[DFT-r2SCAN] SrMg9Pd2 (I41/amd): avg. Bader vol. (Sr) = 23.2 Å3, avg. Bader vol. (Mg) = 14.1 Å3, avg. Bader vol. (Pd) = 58.9 Å3
[DFT-r2SCAN] Nb₁₄WSb (No. 65): avg. Bader vol. (Nb) = 17.5 Å3, avg. Bader vol. (W) = 21.0 Å3, avg. Bader vol. (Sb) = 23.0 Å3
[r2SCAN+U+rVV10] ordered Cs₀.₅Rb₀.₅FeCl₄ (No. 12): avg. Bader vol. (Cs) = 38.7 Å3, avg. Bader vol. (Rb) = 28.9 Å3, avg. Bader vol. (Fe) = 11.2 Å3, avg. Bader vol. (Cl) = 34.3 Å3
[DFT-r2SCAN] Y2ZrP3 (I4/mmm): avg. Bader vol. (Y) = 14.5 Å3, avg. Bader vol. (Zr) = 14.6 Å3, avg. Bader vol. (P) = 27.9 Å3
[DFT-r2SCAN] BaPtGe₂Si (No. 107): avg. Bader vol. (Ba) = 23.6 Å3, avg. Bader vol. (Pt) = 24.5 Å3, avg. Bader vol. (Ge) = 18.9 Å3, avg. Bader vol. (Si) = 18.9 Å3
[DFT-r2SCAN] Sr₂Pd₂Ge (No. 43): avg. Bader vol. (Sr) = 20.0 Å3, avg. Bader vol. (Pd) = 26.5 Å3, avg. Bader vol. (Ge) = 26.7 Å3
[DFT-r2SCAN] Y2Mg3 (P4/mmm): avg. Bader vol. (Y) = 23.9 Å3, avg. Bader vol. (Mg) = 28.6 Å3
[r2SCAN+U] MnP₄O₁₂ (No. 15): avg. Bader vol. (Mn) = 6.6 Å3, avg. Bader vol. (P) = 2.9 Å3, avg. Bader vol. (O) = 15.1 Å3
[r2SCAN+rVV10] RbTaBr₆ (No. 216): avg. Bader vol. (Rb) = 28.4 Å3, avg. Bader vol. (Ta) = 12.0 Å3, avg. Bader vol. (Br) = 37.3 Å3
[DFT-r2SCAN] LaAg₄Al₈ (No. 139): avg. Bader vol. (La) = 22.6 Å3, avg. Bader vol. (Ag) = 22.4 Å3, avg. Bader vol. (Al) = 15.0 Å3
[DFT-r2SCAN] Pt8In2P (P4/mmm): avg. Bader vol. (Pt) = 17.3 Å3, avg. Bader vol. (In) = 12.8 Å3, avg. Bader vol. (P) = 10.9 Å3
[DFT-r2SCAN] HfCuZn₂ (No. 216): avg. Bader vol. (Hf) = 14.2 Å3, avg. Bader vol. (Cu) = 15.6 Å3, avg. Bader vol. (Zn) = 14.9 Å3
[DFT-r2SCAN] In₃Ga₁₁ (No. 71): avg. Bader vol. (In) = 23.4 Å3, avg. Bader vol. (Ga) = 19.2 Å3
[r2SCAN+rVV10] C14H19NO5 (P1): avg. Bader vol. (C) = 8.4 Å3, avg. Bader vol. (H) = 6.2 Å3, avg. Bader vol. (O) = 15.4 Å3, avg. Bader vol. (N) = 10.6 Å3
[r2SCAN+U+rVV10] Tl₆VBr₈ (No. 225): avg. Bader vol. (Tl) = 32.9 Å3, avg. Bader vol. (V) = 12.9 Å3, avg. Bader vol. (Br) = 37.1 Å3
[DFT-r2SCAN] Li₆HfZr₂N₆ (No. 162): avg. Bader vol. (Li) = 2.9 Å3, avg. Bader vol. (Hf) = 10.6 Å3, avg. Bader vol. (Zr) = 10.7 Å3, avg. Bader vol. (N) = 16.8 Å3
[r2SCAN+rVV10] C10H13ClN4O (Cc): avg. Bader vol. (C) = 7.5 Å3, avg. Bader vol. (H) = 6.0 Å3, avg. Bader vol. (O) = 16.3 Å3, avg. Bader vol. (N) = 14.7 Å3, avg. Bader vol. (Cl) = 29.5 Å3
[DFT-r2SCAN] Ca₂Au₃Ga (No. 69): avg. Bader vol. (Ca) = 13.6 Å3, avg. Bader vol. (Au) = 28.6 Å3, avg. Bader vol. (Ga) = 19.7 Å3
[DFT-r2SCAN] Sc2Pt2In (P4/mbm): avg. Bader vol. (Sc) = 10.5 Å3, avg. Bader vol. (Pt) = 25.5 Å3, avg. Bader vol. (In) = 23.1 Å3
[DFT-r2SCAN] SrSiN₂ (No. 14): avg. Bader vol. (Sr) = 17.2 Å3, avg. Bader vol. (Si) = 3.2 Å3, avg. Bader vol. (N) = 17.3 Å3
[DFT-r2SCAN] Li₃Mg₂ReO₆ (No. 12): avg. Bader vol. (Li) = 3.0 Å3, avg. Bader vol. (Mg) = 4.4 Å3, avg. Bader vol. (Re) = 10.2 Å3, avg. Bader vol. (O) = 13.8 Å3
[r2SCAN+U] Mg₂V₃O₈ (No. 186): avg. Bader vol. (Mg) = 4.9 Å3, avg. Bader vol. (V) = 6.9 Å3, avg. Bader vol. (O) = 13.3 Å3
[DFT-r2SCAN] Fe₃Co₂Pt₃ (No. 71): avg. Bader vol. (Fe) = 10.1 Å3, avg. Bader vol. (Co) = 10.7 Å3, avg. Bader vol. (Pt) = 17.8 Å3
[r2SCAN+U] Zn3Cr3O8 (R-3m): avg. Bader vol. (Zn) = 9.9 Å3, avg. Bader vol. (Cr) = 7.3 Å3, avg. Bader vol. (O) = 11.7 Å3